Computed values

BiRuF6 (space group R-3) / r²SCAN / energy above hull: 69 meV/atom / cohesive energy: 3.90 eV/atom / density: 5.83 g/cm³ / formation energy with spin-orbit coupling: -2.072 eV/atom